Computed values

We ran r2SCAN meta-GGA on Nb2NiRuSn2 (I-42d) and found that its highest longitudinal piezoelectric constant e is 1.31 C m⁻², its longitudinal d_max is 9.3 pC/N, its largest piezoelectric shear constant d is 16.5 pC/N, its hydrostatic d coefficient magnitude is 0.0 pC/N, its highest longitudinal piezoelectric coefficient g is 28.1 mV m/N and its maximum piezoelectric coupling k² for the thickness mode is 2.1 %. We ran r²SCAN+U and HSE06 on HfO₆Sc₂V (R3, No. 146) and found that its highest longitudinal piezoelectric constant e is 0.28 C m⁻², its longitudinal d_max is 1.7 pC/N, its largest piezoelectric shear constant d is 3.1 pC/N, its hydrostatic d coefficient magnitude is 0.1 pC/N, its highest longitudinal piezoelectric coefficient g is 12.3 mV m/N and its maximum piezoelectric coupling k² for the thickness mode is 0.2 %. When Nd3WO6(BO3) (P63) is calculated with r2SCAN meta-GGA, the highest longitudinal piezoelectric constant e is 0.74 C m⁻², the longitudinal d_max is 4.2 pC/N, the largest piezoelectric shear constant d is 8.6 pC/N, the hydrostatic d coefficient magnitude is 4.0 pC/N, the highest longitudinal piezoelectric coefficient g is 30.9 mV m/N and the maximum piezoelectric coupling k² for the thickness mode is 1.9 %. We ran r²SCAN+rVV10 and r²SCAN on Cu2WSe4 (P-42m) and found that its highest longitudinal piezoelectric constant e is 0.07 C m⁻², its longitudinal d_max is 2.7 pC/N, its largest piezoelectric shear constant d is 6.1 pC/N, its hydrostatic d coefficient magnitude is 0.0 pC/N, its highest longitudinal piezoelectric coefficient g is 43.4 mV m/N and its maximum piezoelectric coupling k² for the thickness mode is 0.3 %.